| Formula | Theory | Remark | RI at 633 nm |
|---|---|---|---|
| amorphous Sn54Ge30Ga16 oxide | r²SCAN with HSE06's shift | a learned potential made the glass | 1.972 |